DFT results

Within MACE-MPA-0 (machine-learned potential), W2Ru6SiGe3 (I4mm) is found to have a volume of the unit cell of 334.2 Å³ and a number of atoms in the cell of 24. Within r²SCAN+rVV10, UTe2Br2 (P-1, No. 2) is found to have a conventional cell volume (10 atoms) of 350.7 Å³. elpasolite Cs2KScCl6 (Fm-3m, No. 225) was studied in r2SCAN meta-GGA, where its unit cell volume (Z = 4) equals 1301 Å³. Within r2SCAN meta-GGA, LaRhB (C2/m) is found to have a conventional cell volume of 212.9 Å³, a number of atoms in the cell of 12 and a volume per atom of 17.74 Å³. Within MACE-MPA-0 (machine-learned potential), RuCu2 (Cmcm, No. 63) is found to have a cell volume of 152.1 Å³ and a number of formula units Z of 4. TlIn7P8 (F-43m, No. 216) was studied in r²SCAN+rVV10, where its unit-cell volume (Z = 4) equals 1644 Å³. Within r2SCAN meta-GGA, SrW6O12 (R-3, No. 148) is found to have a unit cell volume (hexagonal axes) of 699.4 Å³ and a number of atoms in the cell of 57. Within SevenNet-0+D3(BJ) (machine-learned potential), orthorhombic NaBF4 is found to have a conventional cell volume (Z = 4) of 286.9 Å³.